formula, space group, functional, quantum efficiency at a wavelength of 248 nm [%]
Na2ThBr6, Pnnm, "a photodiode's simulation (drift-diffusion, with HSE06's gap and AMSET on r²SCAN's bands)", 0.00